When the (001) surface of Sr13Al6Si8O (C2/m) (ending in Si over Sr) is calculated with r²SCAN, the electron work function is 3.48 eV.